DFT results

monoclinic Ti3O3N2 in Cm by r2SCAN -> elastic stiffness C44 130 GPa, elastic stiffness C55 88.1 GPa, elastic stiffness C66 54.1 GPa, elastic stiffness C15 7.2 GPa, elastic stiffness C25 3.3 GPa, elastic stiffness C35 -1.3 GPa